Boltzmann equation in the hybrid HSE06, with Li's mass set to 63.5 predicts that monoclinic GeLi₂NiO₄ [C2/m] (temperature: 300, mass of: Li, mass: 63.5) (remark: without scattering by spins) has a HSE06 phonon thermal conductivity in the b direction at 300 K from Boltzmann transport theory with one element's mass artificially altered of 7.49 W/mK and a lattice thermal conductivity along the c axis at 300 K (BTE, HSE06) with the atomic mass of one element altered of 5.85 W/mK.